Computed values

r2SCAN predicts that NbO4Si [#141] has an energy above hull of 101 meV/atom, a cohesive energy of 6.55 eV/atom and a density of 4.80 g/cm³. r2SCAN+rVV10 predicts that AgHgTe2Tl [#12] has an energy above hull of 41 meV/atom, a cohesive energy of 2.43 eV/atom, a density of 8.31 g/cm³ and a formation energy with spin-orbit coupling of -0.151 eV/atom. r2SCAN gives CsF5K2Mg [#71] an energy above hull of 5 meV/atom, a cohesive energy of 4.22 eV/atom and a density of 3.55 g/cm³. r2SCAN predicts that Eu2KO6Ta [#12] has an energy above hull of 2 meV/atom, a cohesive energy of 6.06 eV/atom, a density of 7.07 g/cm³ and a formation energy with spin-orbit coupling of -3.051 eV/atom. r2SCAN predicts that CsFeUN3 [P21/m] has an energy above hull of 22 meV/atom, a cohesive energy of 5.02 eV/atom, a density of 6.67 g/cm³ and a formation energy with spin-orbit coupling of -0.848 eV/atom. r2SCAN+U gives CCuO5Sr2 [#87] an energy above hull of 19 meV/atom and a density of 4.80 g/cm³. r2SCAN+rVV10 predicts that K3S8Tm3Zr [#166] (remark: 4f levels left out) has an energy above hull of 0.0 meV/atom and a density of 4.19 g/cm³. r2SCAN+rVV10 gives InGaSeS2 [Cmc21] an energy above hull of 0.0 meV/atom, a cohesive energy of 3.68 eV/atom and a density of 4.66 g/cm³. r2SCAN gives CrO8Pa2Zn [#12] an energy above hull of 151 meV/atom, a cohesive energy of 6.29 eV/atom, a density of 7.88 g/cm³ and a formation energy with spin-orbit coupling of -2.941 eV/atom. r2SCAN gives GaO4Ta [#60] an energy above hull of 18 meV/atom, a cohesive energy of 6.36 eV/atom, a density of 8.26 g/cm³ and a formation energy with spin-orbit coupling of -2.667 eV/atom. r2SCAN+U predicts that CaV4O10 [Pmm2] has an energy above hull of 39 meV/atom and a density of 3.45 g/cm³. r2SCAN+rVV10 predicts that Br2CY2 [#164] has an energy above hull of 0.0 meV/atom, a cohesive energy of 5.43 eV/atom and a density of 4.90 g/cm³. r2SCAN gives Ga5In3O12 [#230] an energy above hull of 44 meV/atom, a cohesive energy of 4.73 eV/atom and a density of 6.62 g/cm³. r2SCAN predicts that CaF6Rb2Zn [#225] has an energy above hull of 0.0 meV/atom, a cohesive energy of 4.31 eV/atom and a density of 4.16 g/cm³. r2SCAN+rVV10 gives C4H12Cl2FeO4 [#14] an energy above hull of 125 meV/atom, a cohesive energy of 4.03 eV/atom and a density of 1.90 g/cm³. As measured, CaO6Pb2Te (monoclinic) has a density of 7.888 g/cm³ (X-ray density). r2SCAN gives CaO6Pb2Te [#14] an energy above hull of 9 meV/atom, a cohesive energy of 4.43 eV/atom, a density of 7.75 g/cm³ and a formation energy with spin-orbit coupling of -1.650 eV/atom.